First-principles data

compound; symmetry; method; result
ordered Sn0.5Ge2.5C; P3m1, No. 156; vdW-DF; "unit cell volume (16 atoms) 328.0 Å³; volume per atom 20.50 Å³"
wurtzite MgS; -; LDA; "volume of the unit cell 89.35 Å³; number of atoms in the cell 4; volume per atom 22.34 Å³"
WC-type VN; -; GGA-PBE; "volume of the conventional unit cell 17.22 Å³; number of atoms in the cell 2"
LaPt; Cmcm; r²SCANh; "unit cell volume 202.4 Å³; number of atoms in the cell 8"
TiSi; Fm-3m, No. 225; SCAN; unit cell volume (Z = 4) 130.8 Å³
KRhTe2; R-3m, No. 166; LAK; "unit cell volume (hexagonal axes) 354.5 Å³; number of formula units Z 3"
Zr3SeS2; R32, No. 155; HSE; "volume of the unit cell (hexagonal axes) 329.4 Å³; number of atoms in the cell 18"
KFeF5; C2/c, No. 15; r²SCAN+U; "cell volume 406.3 Å³; number of atoms in the cell 28"
LaTc3B2; P6/mmm, No. 191; GGA-PBE; volume of the unit cell (6 atoms) 85.68 Å³
GeGa2Te4; R3m, No. 160; rev-vdW-DF2; cell volume (hexagonal axes, 21 atoms) 569.1 Å³
H2SO4; C2/c, No. 15; r²SCAN+D4; "cell volume V 296.8 Å³; number of formula units Z 4"
Hg4SSe2Te; I-42m, No. 121; GGA-PBEsol; "cell volume V 941.4 Å³; number of formula units Z 4; volume per atom 29.42 Å³"
BiYF6; Fm-3m, No. 225; LDA; volume of the unit cell (Z = 4) 666.0 Å³
Rb3Sc8S12; P2/m, No. 10; r²SCAN+rVV10; "unit-cell volume 518.0 Å³; number of atoms in the cell 23"
LiAlSe2; I-42d, No. 122; PET-OMat-S+D3(BJ) (machine-learned potential); "conventional cell volume 359.6 Å³; number of formula units Z 4; volume per atom 22.47 Å³"
LiCaFeAs2; P21/c, No. 14; GGA-PBEsol; "unit cell volume 387.2 Å³; number of atoms in the cell 20"
Tl2O6BrCl; R3m; BLYP; "volume of the unit cell (hexagonal axes) 620.7 Å³; number of formula units Z 3; volume per atom 20.69 Å³"
KLaHf2O6; P4/mmm, No. 123; GGA-PBEsol; unit-cell volume (10 atoms) 136.8 Å³
trigonal Te; P3221, No. 154; PW91; "volume of the conventional unit cell (3 atoms) 104.9 Å³; volume per atom 34.97 Å³"
LaCu3; P63/mmc, No. 194; PET-OMat-S (machine-learned potential); cell volume V (Z = 2) 151.1 Å³
TiMoPbC; P63mc, No. 186; r²SCAN+SOC; "unit cell volume 124.0 Å³; number of atoms in the cell 8"
BaAgAsO4; Cmcm, No. 63; N12; "cell volume V 465.8 Å³; number of formula units Z 4"
MgRu3Sb3; P-4, No. 81; r²SCAN+rVV10; "conventional cell volume 534.0 Å³; number of atoms in the cell 28"
AgPSe4; C2/c; r²SCAN+rVV10; "cell volume V 661.7 Å³; number of atoms in the cell 24"